{"formula": "cubic Al2NSc6", "sg": "Fm-3m", "case": "(110)-oriented surface, outermost layer Sc2Al2N, subsurface 4 Sc", "xc": "DFT-r2SCAN", "work function [eV]": 3.37}
{"formula": "Sc4AuSe3", "sg": "P2/c", "xc": "r²SCAN+SOC", "density of states within about 0.4 eV of the Fermi level [states/eV per atom]": 0.521}
{"formula": "orthorhombic C8H6ClNO2", "sg": "P212121", "xc": "r²SCAN+rVV10", "field gradient Vzz (N) [×10²¹ V/m²]": -6.19, "field gradient's asymmetry (N)": 0.43, "quadrupole coupling size (N) [MHz]": 3.06, "highest NQR line (N) [MHz]": 2.62, "field gradient Vzz (Cl) [×10²¹ V/m²]": 35.1, "field gradient's asymmetry (Cl)": 0.12}
{"formula": "cubic Co3IrP4Ti4", "sg": "P-43m", "case": "using the Ti4Co3IrAs4 cell parameters", "xc": "GW (G0W0@HSE06)", "onset of strong absorption (10 per μm) [eV]": 2.807, "reflectance at 589 nm [%]": 40.32, "refractive index at 589 nm": 4.479, "extinction coefficient at 589 nm": 0.001, "refractive index at 193 nm": 1.978, "extinction coefficient at 193 nm": 2.076}
{"formula": "trigonal Cd5Se6Zn", "sg": "P3m1", "xc": "DFT-r2SCAN", "lowest optical phonon at the zone centre (negative if imaginary) [cm⁻¹]": 21.59, "mean lattice thermal conductivity at 300 K [W/(m K)]": 4.703, "lattice thermal conductivity across the c axis at 300 K [W/(m K)]": 4.691, "mean lattice thermal conductivity at 300 K with a single isotope of each element [W/(m K)]": 4.791}
{"formula": "cubic F6VZr", "sg": "Fm-3m", "xc": "r²SCAN+U", "mean Bader basin volume (Zr) [Å³]": 9.9, "mean Bader basin volume (V) [Å³]": 10.4, "mean Bader basin volume (F) [Å³]": 16.6}
{"formula": "tetragonal Bi2BrDyO4", "sg": "P4/mmm", "xc": "DFT-r2SCAN", "static dielectric constant": 23.8}
{"formula": "LaPdF7", "sg": "P21/c", "xc": "DFT-r2SCAN", "elastic constant (C46) [GPa]": -17.8}
{"formula": "orthorhombic As2BaMgSr", "sg": "Cmc21", "xc": "r²SCAN and r²SCAN+rVV10", "static dielectric constant": 14.9}
{"formula": "orthorhombic C4H7N2O3PZn", "sg": "P212121", "xc": "r²SCAN+rVV10", "elastic constant (C44) [GPa]": 10.3, "elastic constant (C55) [GPa]": 7.1, "elastic constant (C66) [GPa]": 10.2}
{"formula": "Pr2NiO4", "sg": "P42/ncm", "xc": "r²SCAN+U", "formation energy [eV/atom]": -2.94}
{"formula": "rhombohedral LaPdPtZn", "sg": "R3m", "xc": "DFT-r2SCAN", "width of hyperbolic range [eV]": 0.00, "mean interband ε2 from 800 to 2500 nm": 41}
{"formula": "monoclinic C6H8CdCl2N2", "sg": "P21/m", "case": "neutral Cd vacancy (V_Cd), Cd-rich limit", "xc": "r²SCAN+rVV10", "formation energy [eV]": 3.19}
{"formula": "double perovskite MgO6Sr2U", "xc": "DFT-r2SCAN", "field gradient Vzz (Sr) [×10²¹ V/m²]": -4.45, "field gradient's asymmetry (Sr)": 0.48, "quadrupole coupling size (Sr) [MHz]": 32.8, "highest NQR line (Sr) [MHz]": 5.37, "field gradient Vzz (Mg) [×10²¹ V/m²]": 0.118, "field gradient's asymmetry (Mg)": 0.26}
{"formula": "rhombohedral GaInS3", "sg": "R3m", "xc": "r²SCAN+D3(BJ)", "remark": "doubtful", "hole mass (harmonic mean over directions) [m_e]": 0.799}
{"formula": "hexagonal AlInSc4", "sg": "P-6m2", "case": "applied [0001]–[1-100] shear of +3%", "xc": "DFT-HSE06", "computed band gap [eV]": 0.00}
{"formula": "rhombohedral Ca3MnO8Sr4", "sg": "R-3m", "xc": "r²SCAN+U", "hole mass (in the ab plane) [m_e]": 1.7, "hole mass (along c) [m_e]": 1.8}
{"formula": "MgTe", "sg": "P63/m", "case": "at 300 K", "xc": "r²SCAN+rVV10", "cubic forces at classical thermal displacements percent of harmonic": 24, "four phonon percent of heat carrying phonons scattering": 24, "tunnelling percent of conductivity": 4}
{"formula": "tetragonal LaPS4", "sg": "I41/acd", "case": "T/K = 600", "xc": "r²SCAN+rVV10", "lattice thermal conductivity (a) [W/(m K)]": 1.2, "lattice thermal conductivity (b) [W/(m K)]": 1.2, "lattice thermal conductivity (c) [W/(m K)]": 1.3}
{"formula": "rhombohedral Al3Ga2N3P2", "sg": "R3m", "xc": "rVV10", "density of states within about 0.2 eV of the Fermi level [states/eV per atom]": 0.072}
{"formula": "orthorhombic AsHoSe", "sg": "Pnma", "xc": "DFT-r2SCAN", "mean phonon frequency [cm-1]": 136, "Debye temperature of the mean phonon frequency [K]": 261, "widest phonon gap [cm-1]": 0, "zero point energy [meV/atom]": 25.3, "isochoric specific heat at 298 K [J/(g K)]": 0.226}
{"formula": "monoclinic C3H2K2O5", "sg": "P21/c", "xc": "r²SCAN+rVV10", "bulk over shear modulus": 2.38, "longitudinal sound speed [km/s]": 4.67, "transverse sound speed [km/s]": 2.42, "mean sound speed [km/s]": 2.71, "Debye temperature [K]": 347, "minimum lattice thermal conductivity [W/(m K)]": 0.98}
{"formula": "hexagonal Al3C5Zr3", "sg": "P63/mmc", "xc": "DFT-r2SCAN", "shear modulus [GPa]": 165.6, "Young's modulus [GPa]": 392, "expt.": "shear modulus 157 GPa (ceramic), Young's modulus 374 GPa (ceramic)"}
{"formula": "Ta2Co3Ni3Al4", "sg": "I4/mmm", "xc": "MACE-MPA-0 (machine-learned potential)", "volume [Å³/atom]": 12.6}